Calculated properties

compound & space group & case & theory & ω at 50% κ$_{ph}$ accumulation (100 nm grains) [1/cm] & ω at 90% κ$_{ph}$ accumulation (100 nm grains) [1/cm] \\
\hline
YSiBO5 & P31 & at 600 K & DFT (r2SCAN) & 92 & 615 \\
monoclinic YMnTeO$_{6}$ & C2/c, monoclinic & at 300 kelvin & r²SCAN+U & 89 & 230 \\
shortite Na$_{2}$Ca$_{2}$(CO$_{3}$)$_{3}$ & - & at 300 kelvin & DFT (r2SCAN) & 76 & 236 \\
TlMnCl3 & Pnma & at 300 K & r²SCAN+U+rVV10 & 29 & 159 \\
triclinic Ba$_{2}$NiTe$_{4}$O$_{10}$Cl$_{2}$ & P$\bar{1}$, triclinic & at 300 kelvin & r²SCAN+U & 43 & 284 \\
CsRbWS4 & P21/m & at 300 K & r²SCAN+rVV10 & 26 & 59 \\
tetragonal Sr$_{3}$P$_{2}$ & I$\bar{4}$2d, tetragonal & at 300 kelvin & r²SCAN+rVV10 & 38 & 88 \\
monoclinic ScOI & C2/m, monoclinic & at 300 kelvin & r²SCAN+rVV10 & 73 & 450 \\
LaPaN2Te & I4mm & at 300 K & DFT (r2SCAN) & 85 & 418 \\
orthorhombic InWO$_{4}$ & Cmmm, orthorhombic & at 600 kelvin & r²SCAN+U & 112 & 267 \\
tetragonal Sr$_{2}$CrO$_{3}$Br & P4/nmm, tetragonal & at 600 kelvin & r²SCAN+U+rVV10 & 69 & 332 \\
rhombohedral La$_{3}$YS$_{6}$ & R$\bar{3}$, rhombohedral & at 300 kelvin & r²SCAN+rVV10 & 51 & 117 \\
rhombohedral Lu$_{6}$UO$_{12}$ & - & at 600 kelvin & DFT (r2SCAN) & 54 & 258 \\
Ba2CaTeO6 & Fm-3m & at 300 K & DFT (r2SCAN) & 87 & 283 \\
ScAsS3 & Pnma & at 600 K & r²SCAN+rVV10 & 77 & 165 \\
triclinic YPSe$_{2}$S$_{2}$ & P$\bar{1}$, triclinic & at 300 kelvin & r²SCAN+rVV10 & 39 & 116 \\